We ran r²SCAN on SrMgSn(PO4)2 (P-1) and found that its elastic constant (C11) is 79.5 GPa, its elastic constant (C12) is 31.3 GPa, its elastic constant (C13) is 20.6 GPa, its elastic constant (C22) is 74.7 GPa, its elastic constant (C23) is 25.0 GPa and its elastic constant (C33) is 72.2 GPa.
When Bi2PdZrO6 (C2) is calculated with r²SCAN, the elastic constant (C44) is 77.1 GPa, the elastic constant (C55) is 30.8 GPa, the elastic constant (C66) is 46.0 GPa, the elastic constant (C15) is 3.0 GPa, the elastic constant (C25) is 12.0 GPa and the elastic constant (C35) is 36.3 GPa.
When rhombohedral Mg₃Zr₂Pt₂ (R-3m) is calculated with r²SCAN, the elastic constant (C11) is 163 GPa, the elastic constant (C12) is 87.6 GPa, the elastic constant (C13) is 64.4 GPa, the elastic constant (C33) is 146 GPa, the elastic constant (C44) is 34.8 GPa and the elastic constant (C14) is 11.3 GPa.
When monoclinic YAu₃Al₃ (P2₁/m) is calculated with r²SCAN, the elastic constant (C46) is 12.5 GPa.
We ran r²SCAN on monoclinic Ca₂NiC₂ (C2/c) and found that its elastic constant (C46) is -10.5 GPa.
When monoclinic Sm₂OS₂ (P2₁/c) is calculated with r²SCAN, the elastic constant (C44) is 46.9 GPa, the elastic constant (C55) is 36.1 GPa, the elastic constant (C66) is 53.9 GPa, the elastic constant (C15) is -10.4 GPa, the elastic constant (C25) is -1.8 GPa and the elastic constant (C35) is -4.5 GPa.
When orthorhombic Mn₅GeSi₂ (Amm2) is calculated with r²SCAN, the elastic constant (C11) is 313 GPa, the elastic constant (C12) is 39.6 GPa, the elastic constant (C13) is 40.6 GPa, the elastic constant (C22) is 270 GPa, the elastic constant (C23) is 128 GPa and the elastic constant (C33) is 272 GPa.
We ran r²SCAN on NdY3S6 (P21/m) and found that its elastic constant (C11) is 127 GPa, its elastic constant (C12) is 37.7 GPa, its elastic constant (C13) is 56.0 GPa, its elastic constant (C22) is 134 GPa, its elastic constant (C23) is 50.7 GPa and its elastic constant (C33) is 138 GPa.
We ran r²SCAN on monoclinic Ba₂Ir₂In (C2/c) and found that its elastic constant (C11) is 97.4 GPa, its elastic constant (C12) is 42.0 GPa, its elastic constant (C13) is 54.9 GPa, its elastic constant (C22) is 77.1 GPa, its elastic constant (C23) is 44.9 GPa and its elastic constant (C33) is 103 GPa.
We ran r²SCAN+rVV10 on monoclinic Sr₆AsP₂N (P2₁/c) and found that its elastic constant (C46) is 2.9 GPa.
When triclinic C₁₆H₂₀Mo₆N₆O₂₂Zn (P-1) is calculated with r²SCAN+rVV10, the elastic constant (C44) is 26.6 GPa, the elastic constant (C55) is 15.6 GPa, the elastic constant (C66) is 17.2 GPa, the elastic constant (C14) is -3.9 GPa, the elastic constant (C15) is 1.8 GPa and the elastic constant (C16) is -7.0 GPa.
When tetragonal Ho₅Au₂Sb (I4/mcm) is calculated with r²SCAN, the elastic constant (C11) is 106 GPa, the elastic constant (C12) is 56.0 GPa, the elastic constant (C13) is 58.6 GPa, the elastic constant (C33) is 95.5 GPa, the elastic constant (C44) is 43.8 GPa and the elastic constant (C66) is 20.1 GPa.